Simulation summary

Calculations on SnSi2CGe2 (Imm2) with PBEsol yield a conventional cell volume (12 atoms) of 228.2 Å³.

With LDA, we obtain for TaLiS3 (Amm2) a conventional cell volume (Z = 2) of 216.0 Å³ and a volume per atom of 21.60 Å³.

Calculations on Sn3C3Si2 (P3m1) with SCAN+rVV10 yield a conventional cell volume of 133.5 Å³ and a number of atoms in the cell of 8.

With r2SCAN+rVV10, we obtain for TiSiOF6 (P21/c) a conventional cell volume (72 atoms) of 910.1 Å³.